Computed values

Compound & Space group & Theory & Result \\
\hline
TiCoNiPt & Pmmm & r2SCAN & field gradient Vzz (Ti) 1.15 ×10²¹ V/m²; quadrupole coupling size (Ti) 6.85 MHz; highest NQR line (Ti) 1.47 MHz; field gradient Vzz (Co) 2.89 ×10²¹ V/m²; field gradient's asymmetry (Co) 0.63 \\
La$_{2}$NiZn$_{5}$ & Cmcm & r2SCAN & field gradient Vzz (Ni) 5.85 ×10²¹ V/m²; field gradient's asymmetry (Ni) 0.15; quadrupole coupling size (Ni) 22.9 MHz; highest NQR line (Ni) 11.5 MHz \\
CrF6Ti & C2/m, No. 12 & r²SCAN+U & field gradient Vzz (Cr) -1.00 ×10²¹ V/m²; field gradient's asymmetry (Cr) 0.12; quadrupole coupling size (Cr) 3.64 MHz; highest NQR line (Cr) 1.82 MHz; field gradient Vzz (Ti) 8.74 ×10²¹ V/m²; field gradient's asymmetry (Ti) 0.13 \\
Hf6PdBi2 & P-62m & r2SCAN & field gradient Vzz (Pd) 12.2 ×10²¹ V/m²; field gradient's asymmetry (Pd) 0.00; quadrupole coupling size (Pd) 194 MHz; highest NQR line (Pd) 58.3 MHz; field gradient Vzz (Bi) -1.27 ×10²¹ V/m²; field gradient's asymmetry (Bi) 0.00 \\
KTlCdBr$_{4}$ & P2$_{1}$/m & r²SCAN+rVV10 & field gradient Vzz (Cd) 3.53 ×10²¹ V/m²; field gradient's asymmetry (Cd) 0.47 \\
Sc$_{3}$Rh$_{3}$GeAs$_{2}$ & P$\bar{6}$2m & r2SCAN & field gradient Vzz (Sc) -1.09 ×10²¹ V/m²; field gradient's asymmetry (Sc) 0.12; quadrupole coupling size (Sc) 5.80 MHz; highest NQR line (Sc) 1.24 MHz; field gradient Vzz (Rh) 0.91 ×10²¹ V/m²; field gradient's asymmetry (Rh) 0.26 \\
Rh$_{2}$PdSn$_{4}$ & R$\bar{3}$m & r2SCAN & field gradient Vzz (Rh) -6.67 ×10²¹ V/m²; field gradient's asymmetry (Rh) 0.00; field gradient Vzz (Pd) -11.0 ×10²¹ V/m²; field gradient's asymmetry (Pd) 0.00; quadrupole coupling size (Pd) 176 MHz; highest NQR line (Pd) 52.7 MHz \\
Ni$_{5}$ZnAl$_{2}$ & I4/mmm & r2SCAN & field gradient Vzz (Zn) 1.09 ×10²¹ V/m²; field gradient's asymmetry (Zn) 0.00; quadrupole coupling size (Zn) 3.20 MHz; highest NQR line (Zn) 0.961 MHz; field gradient Vzz (Al) -0.07 ×10²¹ V/m²; field gradient's asymmetry (Al) 0.00 \\
Ca$_{7}$MgZn$_{2}$ & I4/mmm & r2SCAN & field gradient Vzz (Mg) -0.77 ×10²¹ V/m²; field gradient's asymmetry (Mg) 0.00; quadrupole coupling size (Mg) 3.70 MHz; highest NQR line (Mg) 1.11 MHz; field gradient Vzz (Zn) -0.04 ×10²¹ V/m² \\
Ce$_{2}$CdN$_{2}$Te$_{2}$ & P4$_{2}$/nmc & r2SCAN & field gradient Vzz (Te) -18.8 ×10²¹ V/m²; field gradient's asymmetry (Te) 0.36 \\
TlHgRhF$_{6}$ & P312 & r2SCAN & field gradient Vzz (Tl) -3.55 ×10²¹ V/m²; field gradient's asymmetry (Tl) 0.00; field gradient Vzz (Rh) -2.53 ×10²¹ V/m²; field gradient's asymmetry (Rh) 0.00; field gradient Vzz (F) 12.2 ×10²¹ V/m²; field gradient's asymmetry (F) 0.85 \\
Ti$_{2}$NbSi & Cmcm & r2SCAN & field gradient Vzz (Ti) -1.61 ×10²¹ V/m²; field gradient's asymmetry (Ti) 0.05; quadrupole coupling size (Ti) 9.59 MHz; highest NQR line (Ti) 2.05 MHz; field gradient Vzz (Nb) -6.74 ×10²¹ V/m²; field gradient's asymmetry (Nb) 0.90 \\